Simulation summary

PBE+U predicts that VSe2O6 in P21/c has a total magnetic moment of 1.00 μB/formula unit.

r²SCAN predicts that AlCoFe6Ti4 in No. 164 has a total magnetic moment of 9.96 μB/formula unit.

r²SCAN+U gives Fe2O(CO3)2 in P321 a total magnetic moment of 0.00 μB/formula unit.

r²SCAN gives IrMoSi in No. 62 a total magnetic moment of 0.00 μB/formula unit.